Simulation summary

monoclinic GeMg₂Pb₃Se₈Sn₂ (No. 12) was studied in PET-OMat-S (machine-learned potential), where its volume of the unit cell equals 848.6 Å³ and its number of atoms in the cell equals 32.
Within PET-OMat-S+D3(BJ) (machine-learned potential), orthorhombic Cd₂Hg₂SSeTe₂ (No. 25) is found to have a volume of the conventional unit cell of 496.0 Å³, a number of formula units Z of 2 and a volume per atom of 31.00 Å³.
Within r²SCAN, tetragonal BaIr₄Sc₄ (No. 129) is found to have a volume of the conventional unit cell (18 atoms) of 371.5 Å³.
Within DFT-LDA, tetragonal LuRh₂ScTe₂ (No. 115) is found to have a volume of the conventional unit cell of 121.8 Å³ and a number of atoms in the cell of 6.
rhombohedral Co₁₇La₂ (No. 166) was studied in GGA-PBE, where its cell volume V (hexagonal axes, 57 atoms) equals 751.8 Å³.
Within MACE-MPA-0 (machine-learned potential), K2ZnO2 (Immm) is found to have a conventional cell volume (10 atoms) of 182.0 Å³ and a volume per atom of 18.20 Å³.
Within PET-OMat-S (machine-learned potential), orthorhombic scandium monosulfide (No. 71) is found to have a unit cell volume of 71.18 Å³ and a number of atoms in the cell of 4.
orthorhombic AlPt₂ (No. 62) was studied in GGA-PBEsol, where its conventional cell volume (Z = 4) equals 173.2 Å³.
ThCr2Si2-type GdIr₂Si₂ was studied in r²SCAN (remark: not the ground state), where its cell volume (Z = 2) equals 165.6 Å³.
Ca4TeSe3 (Pm-3m) was studied in PBEsol+D3(BJ), where its unit cell volume equals 206.9 Å³ and its number of formula units Z equals 1.
Within r2SCAN+U, orthorhombic Cr₃O₈Te (No. 71) is found to have a unit cell volume (24 atoms) of 245.0 Å³.
rhombohedral Li₂Nb₄O₁₁ (No. 167) was studied in r2SCANh, where its conventional cell volume (hexagonal axes) equals 1218 Å³ and its number of formula units Z equals 6.